DFT results

optB86b-vdW run on AlB2-type uranium diboride finished: total magnetic moment per atom = 0.00 μ_B/atom
r2SCAN run on Co10VNb (space group C2/m) (remark: doubtful) finished: total magnetic moment per atom = 1.07 μ_B/atom
r2SCAN run on Ca2Ba (space group Immm) finished: total magnetic moment per atom = 0.00 μ_B/atom
r2SCAN run on MoFeP (space group Pnma) finished: total magnetic moment per atom = 0.00 μ_B/atom
r2SCAN run on calcium copper ruthenate (space group Im-3) finished: total magnetic moment per atom = 0.25 μ_B/atom
r2SCAN run on CrAlBiO6 (space group P4_2nm) finished: total magnetic moment per atom = 0.00 μ_B/atom
r2SCAN run on Am3Si2B6O16 (space group P-1) finished: total magnetic moment per atom = 0.78 μ_B/atom
r2SCAN run on Be2GeO4 (space group Pmn21) finished: total magnetic moment per atom = 0.00 μ_B/atom
r²SCAN+rVV10 run on SnZnBaS4 (space group Ama2) finished: total magnetic moment per atom = 0.00 μ_B/atom
r²SCAN+rVV10 run on Na2SbBr5 (space group P-1) finished: total magnetic moment per atom = 0.00 μ_B/atom
r²SCAN+rVV10 run on La2SbF3 (space group P-3m1) finished: total magnetic moment per atom = 0.00 μ_B/atom
r2SCAN run on CuTi2HfN (space group P4/mmm) finished: total magnetic moment per atom = 0.00 μ_B/atom